DFT results

compound & space group & theory & remark & elastic Debye temperature [K] \\
\hline
ordered HfTe$_{0.5}$Se$_{0.5}$ & Pmc2$_{1}$, No. 26 & MACE-MPA-0 (machine-learned potential) & doubtful: it relaxed to a cell whose proportions differ from the given one's by over 8% & 219.7 \\
Mo3WO8 & Pm-3m & HISS & - & 738.0 \\
SrAu2Zn & R-3m & optPBE-vdW & - & 172.8 \\
RhSbU & F$\bar{4}$3m, No. 216 & r²SCAN & - & 214.2 \\